[PET-OMAD-S (machine-learned potential)] InB2P3 (Imm2, no. 44): unit cell volume (12 atoms) = 180.7 Å³